First-principles data

DFT (r2SCAN) run on Au5Cu4Ni [P4/mmm, no. 123] finished: mean interband ε″ (800–2500 nm) = 26
DFT (r2SCAN) run on Ru3CoLa4Si4 [P-4m2, no. 115] finished: mean interband ε″ (800–2500 nm) = 24
DFT (r2SCAN) run on W2V3Nb [Cmmm, no. 65] finished: mean interband ε″ (800–2500 nm) = 25
r2SCAN+rVV10 run on Pd2CoSe6 [C2/m, no. 12] finished: mean interband ε″ (800–2500 nm) = 22
r2SCAN+rVV10 run on La4GeAsI2 [P2/m, no. 10] finished: mean interband ε″ (800–2500 nm) = 11
r2SCAN+rVV10 run on Bi2In2Ba2As [C2/m, no. 12] finished: mean interband ε″ (800–2500 nm) = 16
DFT (r2SCAN) run on Hf2BaN3 [Immm, no. 71] finished: mean interband ε″ (800–2500 nm) = 4.9
DFT (r2SCAN) run on PtMg2Ge2 [C2/m, no. 12] finished: mean interband ε″ (800–2500 nm) = 23
DFT (r2SCAN) run on Pt2Sr3P3 [Cmcm, no. 63] finished: mean interband ε″ (800–2500 nm) = 10
DFT (r2SCAN) run on AlAuSc [Pnma, no. 62] finished: mean interband ε″ (800–2500 nm) = 31
DFT (r2SCAN) run on Zn5HfSc4 [P4/mmm, no. 123] finished: mean interband ε″ (800–2500 nm) = 14
DFT (r2SCAN) run on PtNd [Cmcm, no. 63] finished: mean interband ε″ (800–2500 nm) = 18
DFT (r2SCAN) run on Au3Pd4Fe [P4/mmm, no. 123] finished: mean interband ε″ (800–2500 nm) = 38
DFT (r2SCAN) run on NiNdP [P63/mmc, no. 194] finished: mean interband ε″ (800–2500 nm) = 20
DFT (r2SCAN) run on LaCu3Si2 [C2/m] finished: mean interband ε″ (800–2500 nm) = 31
DFT (r2SCAN) run on Ta3BC2 [I4/mmm, no. 139] finished: mean interband ε″ (800–2500 nm) = 12
DFT (r2SCAN) run on ScTiSnN [P63mc] finished: mean interband ε″ (800–2500 nm) = 25
DFT (r2SCAN) run on SnAlSc2C [P4/mmm, no. 123] finished: mean interband ε″ (800–2500 nm) = 16
DFT (r2SCAN) run on Ga2ZnIr2NiZr3 [Amm2, no. 38] finished: mean interband ε″ (800–2500 nm) = 35
r2SCAN+rVV10 run on Ta2PdSe4S2 [C2/m] finished: mean interband ε″ (800–2500 nm) = 7.6
r2SCAN+rVV10 run on RuSrP [P4/nmm, no. 129] finished: mean interband ε″ (800–2500 nm) = 18
DFT (r2SCAN) run on Nb8HfB12 [Immm, no. 71] finished: mean interband ε″ (800–2500 nm) = 38
DFT (r2SCAN) run on LaScHfIr2 [I-4m2] finished: mean interband ε″ (800–2500 nm) = 34
DFT (r2SCAN) run on YNiBi2 [P4/nmm] finished: mean interband ε″ (800–2500 nm) = 35
DFT (r2SCAN) run on RhCo2Hf3 [P4/mmm, no. 123] finished: mean interband ε″ (800–2500 nm) = 26
DFT (r2SCAN) run on hexagonal pentaniobium trisilicide finished: mean interband ε″ (800–2500 nm) = 46
DFT (r2SCAN) run on ScGe [Immm] finished: mean interband ε″ (800–2500 nm) = 32
DFT (r2SCAN) run on BiMg2S [R-3m, no. 166] finished: mean interband ε″ (800–2500 nm) = 1.1
DFT (r2SCAN) run on Ga2PtPd5 [Pbam, no. 55] finished: mean interband ε″ (800–2500 nm) = 27
DFT (r2SCAN) run on Ga2YbGe3 [Cmc21, no. 36] finished: mean interband ε″ (800–2500 nm) = 12
DFT (r2SCAN) run on NiY2Si3 [Fmmm, no. 69] finished: mean interband ε″ (800–2500 nm) = 18
r2SCAN+rVV10 run on PdY2Te [Cmcm, no. 63] finished: mean interband ε″ (800–2500 nm) = 18